Simulation summary

crystal, symmetry, functional, n(Np 6d) per atom summed over filled states, n(Np 5f) per atom summed over filled states, DOS-weighted average of E − EF over occupied Np 5f states [eV], n(Pu 6d) per atom summed over filled states, n(Pu 5f) per atom summed over filled states, DOS-weighted average of E − EF over occupied Pu 5f states [eV]
Na3Np3PuS8, R-3m, DFT-r2SCAN, 2.0, 4.1, -0.88, 2.2, 5.2, -1.02